Computed values

compound	symmetry	theory	result
HfTiTa2N4	P2/m	GGA-PBE	volume 10.6 Å³/atom
NaRuO3	Fd-3m	a learned potential, which relaxed it where DFT didn't	volume, as a learned potential alone relaxes it 12.63 Å³ per atom; formation energy, as a learned potential alone relaxes it -1.174 eV per atom; energy above rivals, as a learned potential alone relaxes it 100 meV per atom